DFT results

Br$_{6}$CaCs$_{2}$Sr in #12 was studied in r²SCAN+rVV10, where its cell volume V (20 atoms) equals 729.0 Å³ and its volume per atom equals 36.45 Å³.
Within r2SCAN, ordered Hf$_{0.25}$Zr$_{0.75}$ in #187 is found to have a cell volume (12 atoms) of 275.0 Å³.
Within PBEsol, BaCa$_{2}$PSb in #99 is found to have a volume of the unit cell of 184.1 Å³, a number of formula units Z of 1 and a volume per atom of 36.83 Å³.
Within PET-OMat-S (machine-learned potential), CoNi$_{4}$Pd in #65 is found to have a cell volume V of 139.2 Å³ and a number of atoms in the cell of 12.
MnO$_{3}$V in #9 was studied in r²SCAN+U, where its cell volume V (Z = 4) equals 207.6 Å³.
Within r2SCAN, CaGeMgO$_{4}$ olivine is found to have a unit-cell volume of 357.8 Å³, a number of atoms in the cell of 28 and a volume per atom of 12.78 Å³.
Within MACE-MPA-0 (machine-learned potential), SrCo₂SiGe in I4mm, no. 107 is found to have a unit cell volume (Z = 2) of 173.2 Å³.
Al3GaS2Se4 in Cm was studied in r2SCAN, where its unit-cell volume equals 548.7 Å³ and its number of formula units Z equals 2.
MoN in P63/mmc was studied in PBEsol, where its cell volume equals 78.62 Å³ and its number of formula units Z equals 4.
Within LDA, InPS$_{4}$ in #82 is found to have a unit cell volume of 269.6 Å³ and a number of formula units Z of 2.
O$_{5}$Ta$_{2}$ in #65 was studied in PBEsol, where its unit cell volume (Z = 2) equals 192.8 Å³ and its volume per atom equals 13.77 Å³.
In4N3As in Pmm2 was studied in PET-OMAD-S (machine-learned potential), where its cell volume equals 144.2 Å³ and its number of formula units Z equals 1.
AlZr in #62 was studied in r2SCAN, where its volume of the conventional unit cell equals 155.1 Å³, its number of atoms in the cell equals 8 and its volume per atom equals 19.39 Å³.
CV$_{2}$Zn MAX phase was studied in r2SCAN, where its volume of the conventional unit cell equals 94.32 Å³ and its number of formula units Z equals 2.
Mn$_{2}$O$_{7}$PV in #8 was studied in PBE+U, where its unit-cell volume (22 atoms) equals 277.8 Å³.
Within r2SCAN, Ag$_{5}$Cd$_{5}$Mg$_{2}$ in #12 is found to have a conventional cell volume of 451.9 Å³, a number of formula units Z of 2 and a volume per atom of 18.83 Å³.